Calculated properties

With r2SCAN, we obtain for TaNbAs4 in Cm (+1.5% uniaxial strain along [001]) a maximum distance from Ta to its first-shell neighbors of 3.409 Å and a mean transverse normal strain of -0.298 %.